First-principles data

Crystal; Space group; System; Method; Remark; Result
C16H20Mo6N6O22Zn; P-1; -; r2SCAN+rVV10; -; NN Zn–O separation 2.03 angstrom
GaSiTe3; P-31m; -; r2SCAN+rVV10 and r2SCAN; -; "Fröhlich coupling constant α for holes 0.530; h⁺ polaron binding energy 9.3 meV; m_pol (holes) 0.46 m_e; effective longitudinal optical phonon frequency 18 meV"
EuTlS2; R-3m; dilute limit of Sc doping; r2SCAN+rVV10; it replaces Eu; "heat of solution ΔH_sol at the solubility limit 0.04 eV; volume change ΔV -14.0 Å³ per solute atom"
Zr2FeRh; P4/mmm; -; r2SCAN; -; V/N 17.1 A^3/atom